Calculated properties

[r2SCAN] Ag3Au6In [P2_1/m, monoclinic]: mean net atomic charge of Ag from Bader analysis = 0.23 e, mean net atomic charge of Au from Bader analysis = -0.25 e, mean net atomic charge of In from Bader analysis = 0.84 e
[r2SCAN] Hf2Pd5Pt5 [C2/m, monoclinic]: mean net atomic charge of Hf from Bader analysis = 1.96 e, mean net atomic charge of Pd from Bader analysis = -0.18 e, mean net atomic charge of Pt from Bader analysis = -0.60 e